Simulation summary

Within DFT-r2SCAN, Y$_3$Mg$_3$Ir$_2$Al (space group P-62m, hexagonal) is found to have an Y-site V$_{zz}$ of 5.39 ×10²¹ V/m², an yttrium electric field gradient (EFG) asymmetry parameter of 0.81, a Mg-site V$_{zz}$ of 0.56 ×10²¹ V/m², a magnesium electric field gradient (EFG) asymmetry parameter of 1, a magnitude of the Mg quadrupole coupling constant of 2.70 MHz and a highest nuclear quadrupole resonance frequency of magnesium of 0.714 MHz.

Sc$_2$InGa$_2$N$_5$ (space group P-1, triclinic) (P-1 order with 56% unlike pairs) was studied in DFT-PBEsol (remark: doubtful), where its orientationally averaged effective hole mass (harmonic average) equals 0.834 m_0.